Calculated properties

According to r²SCAN+D3(BJ), AuGaTe2 (P1) has a longest center-to-vertex distance in the Au coordination polyhedron of 3.594 Å.